Formula & Space group & Case & Functional & Result \\
\hline
C$_{2}$H$_{4}$CuN$_{8}$O$_{2}$ & #2 & - & r2SCAN+rVV10 & bulk modulus B 39 GPa \\
Rb$_{2}$MnBr$_{4}$ & #139 & - & r2SCAN+U+rVV10 & rms displacement of Rb along c at 298 K 0.147 angstrom; 298 K rms displacement ⟨u_⊥c²⟩^(1/2) of rubidium atoms 0.205 angstrom; rms displacement of Mn along c at 298 K 0.141 angstrom; 298 K rms displacement ⟨u_⊥c²⟩^(1/2) of manganese atoms 0.120 angstrom; rms displacement of Br along c at 298 K 0.174 angstrom; 298 K rms displacement ⟨u_⊥c²⟩^(1/2) of bromine atoms 0.182 angstrom \\
HfV$_{2}$O$_{6}$ & #12 & - & r2SCAN+U & net spin moment 0.00 μB/atom \\
TiGaSi & #63 & under 12 GPa & PET-OMat-S (machine-learned potential) & lowest zone-center optical phonon frequency (negative if imaginary) 119.5 1/cm \\